First-principles data

Li4UO5 (space group I4/m) | DFT-r2SCAN | elastic shear modulus 55 GPa | E 137 GPa
Y3RhAg2 (space group P-3m1) | DFT-r2SCAN | elastic shear modulus 29.1 GPa | E 78.4 GPa | Poisson coefficient 0.35 | density 7.24 g cm⁻³ | K 85.4 GPa | universal anisotropy factor A_U 0.07
Cu3Zn2Ga (space group Pmma) | DFT-r2SCAN | elastic shear modulus 51 GPa | E 136 GPa
La3IrCd3 (space group Fd-3m) | DFT-r2SCAN | elastic shear modulus 21 GPa | E 57 GPa